1. monoclinic B5 C1 Si1 (space group #8): r2SCAN total magnetic moment 0.00 μB/formula unit
2. cubic Cu1 Rh1 (space group #221): HSEsol (remark: another spin order may be lower) magnetic moment 1.24 μB per formula unit
3. orthorhombic Au2 Ca3 Ga5 Zn4 (space group #71): r2SCAN total magnetic moment per formula unit 0.00 μB
4. rhombohedral Co1 Cs3 F9 Zn2 (space group #166): r2SCAN+U (remark: the magnetic order is undecided) magnetic moment per formula unit 3.0 μB
5. EuSnF7 (space group P21): r2SCAN net magnetic moment 6.00 μB/formula unit
6. orthorhombic Co2 Nb1 Ru2 W1 (space group #44): HSE06 (remark: another spin order may be lower) total magnetic moment 4.86 μB/formula unit
7. Ag22Cd14Zn8S9 (space group P-4m2): r2SCAN+rVV10 magnetic moment per formula unit 0.00 μB
8. cubic Co13 Sn3 (space group #221): OFR2 (remark: another spin order may be lower) net moment 20.01 μB/formula unit
9. tetragonal Pb1 Rb1 Sb1 (space group #115): r2SCAN+rVV10 total magnetic moment per formula unit 0.00 μB
10. schafarzikite (FeSb2O4): r2SCAN+D4 (remark: in its own antiferromagnetic order) magnetic moment 0.00 μB/formula unit
11. hexagonal Ag1 Dy1 Pb1 (space group #186): HSE06 (remark: another spin order may be lower) net magnetic moment 5.03 μB per formula unit
12. orthorhombic In7 Pd22 V3 (space group #69): r2SCAN total spin moment 0.00 μB/formula unit
13. FeO (space group Immm): r2SCAN+U (remark: the magnetic order is undecided) net magnetic moment 0.00 μB per formula unit
14. orthorhombic Co1 Pt3 (space group #47): LDA net magnetic moment 2.72 μB/formula unit
15. cubic Ca3 F3 P1 (space group #221): r2SCAN+rVV10 net moment 0.00 μB/formula unit
16. Fe2N (space group P-1): r2SCAN net magnetic moment 3.14 μB/formula unit
17. tetragonal Ba3 I1 In1 Te4 (space group #140): r2SCAN magnetic moment per formula unit 0.00 μB
18. trigonal Al1 C1 Hf1 (space group #143): r2SCAN total magnetic moment 0.00 μB/formula unit
19. tetragonal Ni4 P1 Si1 (space group #123): r2SCAN (remark: the magnetic order is undecided) total magnetic moment per formula unit 0.26 μB
20. K3Ag3Bi2 (space group R-3m): r2SCAN+rVV10 total spin moment per formula unit 0.00 μB
21. thortveitite (Sc2Si2O7): r2SCAN+rVV10 magnetic moment 0.00 μB/formula unit
22. hexagonal C4 Si1 Ti6 V1 (space group #187): PBEsol (remark: another spin order may be lower) net magnetic moment 0.55 μB per formula unit
23. monoclinic Fe1 Ru1 S6 Sr2 (space group #12): HSE12 (remark: another spin order may be lower) total magnetic moment 7.88 μB per formula unit
24. tetragonal Cl4 Cr1 Rb2 (space group #139): HISS total magnetic moment 4.00 μB/formula unit